Calculated properties

When SnCrBiO6 (P42nm, tetragonal) is calculated with r2SCAN+U, the computed E_g^dir is 0.67 eV and the computed E_g (with SOC) is 0.71 eV.

When CaGeN2 (I-42d, tetragonal) is calculated with r2SCANh, the computed E_g^dir is 4.09 eV, the computed E_g (with SOC) is 4.09 eV, the mass per unit volume is 4.47 g/cc and the energy relative to competing phases is 9 meV per atom.

We ran r2SCANh on cubic MoNa2O4 and found that its computed E_g^dir is 5.83 eV, its mass per unit volume is 3.70 g/cc and its energy relative to competing phases is -105 meV per atom. As measured, MoNa2O4 (Fd-3m) has an optical gap of 4.57 eV (absorption edge from [F(R)hv]^2 plot, UV-Vis diffuse reflectance) and a density of 3.6 g/cm³ (cubic, H1_1 type).

We ran HSE06 on YSeBr (Pmmn) and found that its computed E_g^dir is 3.22 eV, its computed E_g (with SOC) is 3.11 eV and its computed lowest direct bandgap including spin-orbit interaction is 3.11 eV.